Computed values

r2SCAN+rVV10 run on Ga2Se2S in Cc, (13-3)-oriented surface finished: surface energy γ = 0.63 J/m²
r2SCAN+rVV10 run on CdAl5 in P6/mmm, (21-31) surface (remark: perhaps lowered by a distortion) finished: surface energy γ = 0.62 J/m²
DFT-r2SCAN run on t-zirconium dioxide, (101)-oriented surface finished: surface energy γ = 1.24 J/m²; vs experiment: ZrO2 (tetragonal, P42/nmc): mean surface energy = 0.9 J/m² (powder, nanostructure, surface enthalpy, nanocrystalline, area from XRD crystallite size, oxide melt solution calorimetry)
vdW-DF3-opt2 run on Ag-Sn compound Ag4Sn in I4/m, (101)-oriented surface, 10.6 Å thick layer (remark: doubtful: it includes the strain energy of another functional's geometry) finished: surface energy γ = 1.00 J/m²
r2SCAN+rVV10 run on CoSc2AsI2 in P3m1, (11-20)-oriented surface, NM calculation finished: surface energy γ = 0.86 J/m²
DFT-r2SCAN run on Fe2NiB (iron nickel boride) in Pnma, (201)-oriented surface (remark: perhaps lowered by a distortion) finished: surface energy γ = 2.48 J/m²
r2SCAN+rVV10 run on Al3AsP2 in Cmc2_1, (310)-oriented surface finished: surface energy γ = 0.98 J/m²
DFT-r2SCAN run on Rh2CoCu2Al5 in Amm2, (010) surface, 6.3 Å film (remark: doubtful) finished: surface energy γ = 1.62 J/m²
DFT-r2SCAN run on Y-Pt-Al compound YPt5Al2 in I4/mmm, (101)-oriented surface, terminated by a half-occupied layer of Y over Pt finished: surface energy γ = 1.89 J/m²
DFT-r2SCAN run on La3SbN2 in Pmmn, (011)-oriented surface, terminated by Sb over 2 La finished: surface energy γ = 0.93 J/m²
DFT-r2SCAN run on Sr3Ge2N2 in P21/m, (001) surface, ending in Sr (out of SrGe) over N, Ge (out of SrGe) and Sr finished: surface energy γ = 1.18 J/m²
HSE03 run on TiTa4Mo5 in P4/mmm, (101) surface, 9.4 Å film (remark: doubtful: it includes the strain energy of another functional's geometry) finished: surface energy γ = 3.10 J/m²